{"formula": "KGaGeO4", "sg": "I-4", "case": "-1% uniaxial strain along [110]", "xc": "hybrid DFT (HSE06)", "calculated min. direct gap [eV]": 3.889}
{"formula": "BaPtSeO6", "sg": "P312", "xc": "G0W0+BSE", "refractive index n at 589 nm with electron-hole interaction": 2.090}
{"formula": "SnS2 monolayer/Pt (100) interface", "xc": "r2SCAN+rVV10", "remark": "the sheet didn't stay whole", "unrelaxed separation energy per unit area [J m⁻²]": 2.276, "equilibrium interlayer distance d_eq [Å]": 1.936, "WF of the contact [eV]": 5.806, "shift of the vacuum level caused by the 2D overlayer [eV]": -0.558}
{"formula": "InGaZnO4", "sg": "P2/m", "case": "Al on Zn's site next to a vacancy of Zn, an ordered alloy", "xc": "hybrid DFT (HSE06)", "remark": "the host may rearrange around Al_Zn–v_Zn(+2); a lower state of Al_Zn–v_Zn(+2) may be missing; shallow levels aren't counted", "highest thermodynamically stable charge state [e]": 2}
{"formula": "potassium hexafluorotitanate", "sg": "P-3m1", "case": "(0001) surface, outermost layer K, subsurface 3 F", "xc": "DFT (r2SCAN)", "isotropic surface stress f (tensile positive) [N/m]": -0.1}
{"formula": "RuMg2Ge", "sg": "P6_3/mmc", "xc": "DFT (r2SCAN)", "single-crystal elastic constant C11 [GPa]": 203, "single-crystal elastic constant C12 [GPa]": 107, "single-crystal elastic constant C13 [GPa]": 52.4, "single-crystal elastic constant C33 [GPa]": 111, "single-crystal elastic constant C44 [GPa]": 52.8}
{"formula": "VMnRuGe", "sg": "F-43m", "xc": "DFT (r2SCAN)", "closest Mn–Ge contact distance [Å]": 2.53, "closest V–Mn contact distance [Å]": 2.53, "closest V–Ru contact distance [Å]": 2.53}
{"formula": "Y2MgSe4", "sg": "Fd-3m", "case": "Zr on Y's site", "xc": "r2SCAN+rVV10 with HSE06 band edges", "remark": "further charges may be stable", "no-phonon line energy for hole trapping by the defect in charge state 0 [eV]": 1.72, "relaxation energy for hole capture in charge state 0 [eV]": 0.30, "mean phonon energy E_ph for capture of a hole by the 0 charge state [meV]": 28, "lower bound to the Huang-Rhys S factor for hole capture at a centre in charge state 0": 10.9, "classical NMP hole-capture barrier (initial charge state 0) [eV]": 1.68, "peak emission energy E_em for hole capture at charge 0 (if radiative) [eV]": 1.42}
{"formula": "antimony trisulfide", "sg": "C2/m", "case": "T = 300 K", "xc": "r2SCAN+rVV10", "wavenumber below which vibrational modes carry 50% of the heat current [1/cm]": 32, "wavenumber below which vibrational modes carry 90% of the heat current [1/cm]": 103}
{"formula": "Y2LaSb3", "sg": "Immm", "xc": "r2SCAN+rVV10", "La 5d PDOS per atom integrated over occupied states": 2.0, "La 4f PDOS per atom integrated over occupied states": 0.2, "occupied La 4f band centre relative to E_F [eV]": -1.38, "Y 4d PDOS per atom integrated over occupied states": 1.9, "Sb 5s PDOS per atom integrated over occupied states": 1.5, "occupied Sb 5s band centre relative to E_F [eV]": -8.86}
{"formula": "CaB2C2", "sg": "I4/mcm", "xc": "DFT (r2SCAN)", "dν/dP of the highest-wavenumber mode [cm-1/GPa]": 7.2, "Grüneisen parameter of the highest-frequency mode": 0.62, "minimum mode Grüneisen parameter for frequencies at or above 50 cm-1": -0.09, "incompressibility [GPa]": 112}
{"formula": "SrPt2GeSb", "sg": "P21/m", "xc": "DFT (r2SCAN)", "real relative permittivity (n² − k²) at 633 nm": -6.5, "imaginary relative permittivity (2nk) at 633 nm": 12}
{"formula": "TbO(OH)", "sg": "P21/m", "case": "(001) surface, ending in O over H, from the bulk band edges", "xc": "DFT (r2SCAN)", "remark": "4f levels left out", "surface electron affinity χ [eV]": 0.3}
{"formula": "NiFr2Cl6", "sg": "Fm-3m", "case": "(110) surface, d_slab = 10.9 Å", "xc": "HISS+SOC", "calculated min. direct gap [eV]": 2.452}
{"formula": "SnGa5In4", "sg": "P4/nmm", "xc": "DFT (r2SCAN)", "absorption cross section per unit volume of a small sphere in water from 400 to 700 nm [μm²/μm³]": 6.3, "absorption cross section per unit volume of a small sphere in water from 700 to 1350 nm [μm²/μm³]": 1.6}
{"formula": "inverse spinel Mg2TiO4", "sg": "Imma", "xc": "DFT (r2SCAN)", "bulk modulus divided by modulus of rigidity": 2.02, "speed of sound (longitudinal) [km/s]": 8.65, "transverse sound velocity [km/s]": 4.72, "Debye velocity [km/s]": 5.26, "Θ_D [K]": 711, "amorphous limit of the lattice thermal conductivity [W/(m K)]": 2.1, "expt.": "Mg2TiO4 (spinel, Fd-3m): longitudinal speed of sound = 8.48 km/s (polycrystal), transverse speed of sound = 4.67 km/s (polycrystal)"}
{"formula": "W2AmFrO8", "sg": "P-1", "xc": "r2SCAN+U", "V/N [Å³ per atom]": 15}
{"formula": "ZnCuYCa", "sg": "P4mm", "xc": "DFT (r2SCAN)", "interband ε_2 at 3 eV": 9.3, "interband ε_2 at 5 eV": 5.0}
{"formula": "CuNb3", "sg": "Pm-3n", "xc": "DFT (r2SCAN)", "remark": "without LO-TO splitting", "top zone-centre optical mode [1/cm]": 247}
{"formula": "ordered Hf0.75Zr0.25Sb0.5P0.5", "sg": "P3m1", "xc": "DFT (r2SCAN)", "Zr-site V_zz [×10²¹ V/m²]": -1.63, "electric field gradient asymmetry η at the zirconium nucleus": 0.00, "absolute value of the nuclear quadrupole coupling constant of zirconium [MHz]": 6.94, "highest Zr NQR frequency [MHz]": 2.08}
{"formula": "C16H17N3O4", "sg": "P-1", "case": "V_{H} defect, Wyckoff 2i, x = 0.19, y = 0.44, z = 0.7, at equilibrium with the decomposition phases", "xc": "r2SCAN+rVV10 with HSE06 band edges", "energy of defect formation with the Fermi level at the gap centre [eV]": 1.88}
{"formula": "W2NiMgO8", "sg": "P1", "xc": "r2SCAN+U", "average on-site harmonic force constant for magnesium [N/m]": 171, "average on-site harmonic force constant for nickel [N/m]": 163, "average on-site harmonic force constant for tungsten [N/m]": 812, "average on-site harmonic force constant for oxygen [N/m]": 275}
{"formula": "AcRhH6", "sg": "R-3m", "xc": "r2SCAN+SOC", "spin splitting ΔE_VB [meV]": 0.00, "linear spin-splitting coefficient for holes [eV Å]": 0.00, "conduction band spin-splitting energy [meV]": 0.00, "k-linear conduction-band spin-splitting coefficient [eV Å]": 0.00}
{"formula": "CrMnSr2N4", "sg": "Pmmn", "xc": "DFT (r2SCAN)", "Mn 3d PDOS per atom integrated over occupied states": 5.3, "occupied Mn 3d band centre relative to the VBM [eV]": -2.78, "Cr 3d PDOS per atom integrated over occupied states": 4.3, "occupied Cr 3d band centre relative to the VBM [eV]": -4.10, "N 2p PDOS per atom integrated over occupied states": 4.3, "occupied N 2p band centre relative to the VBM [eV]": -3.20}
{"formula": "Y4La2Ca", "sg": "R-3m", "xc": "DFT (r2SCAN)", "crystal density [g/cm³]": 4.44}
{"formula": "Nb4N5 on top of AlP (001)", "xc": "DFT (r2SCAN)", "interfacial energy γ [J m⁻²]": 1.18}
{"formula": "Bi2TeI", "sg": "R-3m", "xc": "r2SCAN+SOC", "remark": "The undoped crystal's own electrons and holes change the coefficient by 10 μV/K or more up to 10²⁰ per cm³ at 300 K, up to 10²⁰ at 600 K and up to 10²¹ at 900 K, and the second set's often at heavier doping and lower temperature too. Those values, of which some even have their sign reversed, hang on the overlap, and on giving electrons and holes the same relaxation time. r2SCAN can close a real gap. HSE06 gives these bands no gap", "thermoelectric power of the undoped crystal at 600 K [μV K⁻¹]": -5}
{"formula": "GaZnPd4Zr2", "sg": "P-6m2", "case": "superlattice with a 2 + 2 repeat", "xc": "PET-OMAD-S (machine-learned potential)", "bulk modulus B [GPa]": 146}
{"formula": "melt-quenched amorphous Ta0.71Ti0.29O2.355", "xc": "r2SCAN+rVV10", "remark": "a learned potential made the glass", "mean Born effective charge (BEC) on oxygen atoms [e]": -2.54, "mean Born effective charge (BEC) on tantalum atoms [e]": 6.33, "mean Born effective charge (BEC) on titanium atoms [e]": 5.16}
{"formula": "TaTi7N8", "sg": "Fm-3m", "case": "single chlorine impurity atom", "xc": "DFT (r2SCAN)", "ΔH_sol(Cl on N site) [eV]": 1.51, "E_sol(Cl_N) at the solubility limit [eV]": 3.54, "change in supercell volume on replacing one nitrogen atom with chlorine [Å3]": 11.7}
{"formula": "monoclinic FeAsO4", "sg": "P21/c", "xc": "r2SCAN+U", "mean atoms-in-molecules (AIM) basin volume for Fe [Å3]": 8.6, "mean atoms-in-molecules (AIM) basin volume for As [Å3]": 7.3, "mean atoms-in-molecules (AIM) basin volume for O [Å3]": 14.8}
{"formula": "AgScO2 (0001) [R-3m] on WS2 (0001) [P6_3/mmc]", "xc": "r2SCAN+rVV10 with HSE06 band edges", "valence band lineup (film measured from the substrate) [eV]": 0.590, "conduction band lineup (film measured from the substrate) [eV]": 2.61}